Q: What does r²SCAN+rVV10 give for the (112̄0) face of HgCd₄S₅ (R3m)?
A: The surface semilocal electron affinity is 5.21 eV and the surface semilocal ionisation energy is 6.11 eV.